Task: estimate the vdW-DF2 result for GeAs₂S₂Te₂ (#166).
Answer: unit cell volume (hexagonal axes) 570.8 Å³, number of formula units Z 3 and volume per atom 27.18 Å³